Formula & Space group & Theory & Formation energy from the elements [eV per atom] \\
\hline
W2Re2Al11 & P-1 & DFT-r2SCAN & -0.3 \\